DFT results

When B4Y [P4/mbm] is calculated with DFT (r2SCAN), the volume of the conventional unit cell is 202.6 Å³ and the number of atoms in the cell is 20. We ran DFT (LDA) on In2S3 [C2/m] and found that its unit cell volume is 439.9 Å³ and its number of formula units Z is 4. When C2GdKO6 [Pmc2_1] is calculated with DFT (r2SCAN), the volume of the conventional unit cell (Z = 2) is 252.6 Å³. We ran DFT (r2SCAN) on CaPt [Pm-3m] and found that its conventional cell volume is 41.56 Å³ and its number of atoms in the cell is 2.